First-principles data

- Sr₇W₄O₁₉ (space group C2): DFT (r2SCAN) high-frequency dielectric constant ε_∞ 4.24, wavenumber of the lowest optical phonon at the Γ point 52 cm^-1, maximum zone-center phonon frequency with LO-TO splitting 885 cm^-1, mean polar phonon frequency 98 cm^-1
- RbAu₃Se₂ (space group P3̄m1): DFT (r2SCAN) high-frequency dielectric constant ε_∞ 5.89, wavenumber of the lowest optical phonon at the Γ point 35 cm^-1, maximum zone-center phonon frequency with LO-TO splitting 245 cm^-1
- AgYS₂ (space group I4₁md): DFT (r2SCAN) high-frequency dielectric constant ε_∞ 6.84, wavenumber of the softest optical phonon 7 cm^-1, maximum zone-center phonon frequency with LO-TO splitting 345 cm^-1, silver vibration frequency with the remaining atoms frozen 47 cm^-1
- RbB2F7 (space group C2): DFT (r2SCAN) high-frequency dielectric constant ε_∞ 1.81
- Tl₂CuNbTe₄ (space group C2): DFT (r2SCAN) high-frequency dielectric constant ε_∞ 10.91
- LiAgTe (space group P4/nmm): DFT (r2SCAN) high-frequency dielectric constant ε_∞ 8.64
- YPtSb (space group F-43m): DFT (r2SCAN) high-frequency dielectric constant ε_∞ 17.91, wavenumber of the lowest optical phonon at the Γ point 125 cm^-1, phonon ω_max 187 cm^-1
- ThTi₂O₆ (space group C2/c): DFT (r2SCAN) high-frequency dielectric constant ε_∞ 5.24, wavenumber of the lowest optical phonon at the Γ point 76 cm^-1, maximum zone-center phonon frequency with LO-TO splitting 814 cm^-1